{"compound": "Ir1 Pd1", "space_group": "P4/mmm, #123", "method": "DFT (PBEsol)", "volume of the conventional unit cell [Å³]": 28.46, "number of atoms in the cell": 2, "volume per atom [Å³]": 14.23}
{"compound": "Ti", "space_group": "Fm-3m", "method": "EAM (force field)", "volume of the conventional unit cell (4 atoms) [Å³]": 71.72}
{"compound": "In2NP", "space_group": "P-6m2", "method": "PBE+D3", "volume of the conventional unit cell (4 atoms) [Å³]": 85.64}
{"compound": "BaGa2O4", "space_group": "Ama2", "method": "r2SCAN meta-GGA", "volume of the conventional unit cell (Z = 4) [Å³]": 442.1, "volume per atom [Å³]": 15.79}